{"compound": "Pd₆Au₅S", "space_group": "Immm, orthorhombic", "method": "DFT-r2SCAN", "nearest neighbours (Pd–S) [Å]": 2.39, "nearest neighbours (Pd–Au) [Å]": 2.71}